Calculated properties

Within DFT-r2SCAN, InGaO2 (R-3m, no. 166) (remark: metallic, and in good metals electrons carry most of the heat) is found to have a bulk over shear modulus of 1.88, a longitudinal sound speed of 6.12 km/s, a transverse sound speed of 3.41 km/s, a mean sound speed of 3.80 km/s, a Debye temperature of 486 K and a minimum lattice thermal conductivity of 1.3 W/(m K).
Within DFT-r2SCAN, Fe2CoPt4Cu (P4mm, no. 99) (remark: metallic, and in good metals electrons carry most of the heat) is found to have a bulk over shear modulus of 2.52, a longitudinal sound speed of 4.67 km/s, a transverse sound speed of 2.38 km/s, a mean sound speed of 2.67 km/s, a Debye temperature of 332 K and a minimum lattice thermal conductivity of 0.92 W/(m K).
ScMg2Hf (P4mm, no. 99) was studied in DFT-r2SCAN (remark: metallic, and in good metals electrons carry most of the heat), where its bulk over shear modulus equals 1.34, its longitudinal sound speed equals 4.84 km/s, its transverse sound speed equals 2.96 km/s, its mean sound speed equals 3.27 km/s, its Debye temperature equals 344 K and its minimum lattice thermal conductivity equals 0.75 W/(m K).
La3AuAl3Sn2 (P-62m, no. 189) was studied in DFT-r2SCAN (remark: metallic, and in good metals electrons carry most of the heat), where its bulk over shear modulus equals 2.69, its longitudinal sound speed equals 3.82 km/s, its transverse sound speed equals 1.91 km/s, its mean sound speed equals 2.14 km/s, its Debye temperature equals 216 K and its minimum lattice thermal conductivity equals 0.49 W/(m K).
Ca2Zn2GeSi (P-6m2, no. 187) was studied in DFT-r2SCAN (remark: metallic, and in good metals electrons carry most of the heat), where its bulk over shear modulus equals 1.24, its longitudinal sound speed equals 5.47 km/s, its transverse sound speed equals 3.41 km/s, its mean sound speed equals 3.76 km/s, its Debye temperature equals 404 K and its minimum lattice thermal conductivity equals 0.89 W/(m K).
Ca2Au4InSi3 (P-4m2) was studied in DFT-r2SCAN (remark: metallic, and in good metals electrons carry most of the heat), where its bulk over shear modulus equals 3.24, its longitudinal sound speed equals 3.88 km/s, its transverse sound speed equals 1.81 km/s, its mean sound speed equals 2.04 km/s, its Debye temperature equals 224 K and its minimum lattice thermal conductivity equals 0.57 W/(m K).
Mg2Pt2Zn3 (C2/m) was studied in DFT-r2SCAN (remark: metallic, and in good metals electrons carry most of the heat), where its bulk over shear modulus equals 3.12, its longitudinal sound speed equals 3.83 km/s, its transverse sound speed equals 1.81 km/s, its mean sound speed equals 2.04 km/s, its Debye temperature equals 239 K and its minimum lattice thermal conductivity equals 0.64 W/(m K).
NbNi12Zn3 (P4/mmm, no. 123) was studied in DFT-r2SCAN (remark: metallic, and in good metals electrons carry most of the heat), where its bulk over shear modulus equals 2.28, its longitudinal sound speed equals 5.91 km/s, its transverse sound speed equals 3.11 km/s, its mean sound speed equals 3.48 km/s, its Debye temperature equals 462 K and its minimum lattice thermal conductivity equals 1.3 W/(m K).
Within DFT-r2SCAN, Sc2NiRh (P4/mmm, no. 123) (remark: metallic, and in good metals electrons carry most of the heat) is found to have a bulk over shear modulus of 2.36, a longitudinal sound speed of 5.64 km/s, a transverse sound speed of 2.93 km/s, a mean sound speed of 3.28 km/s, a Debye temperature of 387 K and a minimum lattice thermal conductivity of 1.0 W/(m K).
PbFCl-type YSF was studied in DFT-r2SCAN, where its bulk over shear modulus equals 1.87, its longitudinal sound speed equals 6.39 km/s, its transverse sound speed equals 3.57 km/s, its mean sound speed equals 3.98 km/s, its Debye temperature equals 468 K and its minimum lattice thermal conductivity equals 1.2 W/(m K).
Ba2InRhO6 (Fm-3m, no. 225) was studied in DFT-r2SCAN, where its bulk over shear modulus equals 1.90, its longitudinal sound speed equals 6.07 km/s, its transverse sound speed equals 3.37 km/s, its mean sound speed equals 3.76 km/s, its Debye temperature equals 466 K and its minimum lattice thermal conductivity equals 1.2 W/(m K).
Within DFT-r2SCAN, MnAl10 (Fd-3m, no. 227) (remark: metallic, and in good metals electrons carry most of the heat) is found to have a bulk over shear modulus of 1.93, a longitudinal sound speed of 6.92 km/s, a transverse sound speed of 3.83 km/s, a mean sound speed of 4.27 km/s, a Debye temperature of 499 K and a minimum lattice thermal conductivity of 1.3 W/(m K).